DFT results

According to r2SCAN+rVV10, PtSi3P2 [P1] has a formation enthalpy of -0.46 eV atom⁻¹.

At the DFT (r2SCAN) level, intermetallic BaAgGaSn$_{2}$ [I$\bar{4}$m2, no. 119] shows a formation enthalpy of -0.42 eV atom⁻¹.

According to DFT (r2SCAN), cesium strontium palladium fluoride (CsSrPdF$_{6}$) [Imma, no. 74] has a formation enthalpy of -2.79 eV atom⁻¹.

At the DFT (LDA) level, In$_{3}$Al$_{3}$P$_{4}$As$_{2}$ [P3m1, no. 156] (remark: doubtful: it includes the strain energy of another functional's geometry) shows a formation enthalpy of -0.34 eV atom⁻¹.

At the DFT (r2SCAN) level, ScZrCSe [P$\bar{3}$m1, no. 164] shows a formation enthalpy of -1.39 eV atom⁻¹.

At the DFT (r2SCAN) level, BaHf$_{7}$AsO$_{16}$ [P1, no. 1] shows a formation enthalpy of -3.44 eV atom⁻¹.

According to DFT (r2SCAN), intermetallic PaFeSn [F$\bar{4}$3m, no. 216] has a formation enthalpy of -0.09 eV atom⁻¹.

According to DFT (r2SCAN), niobium vanadium silicide (NbVSi$_{4}$) [P2, no. 3] has a formation enthalpy of -0.47 eV atom⁻¹.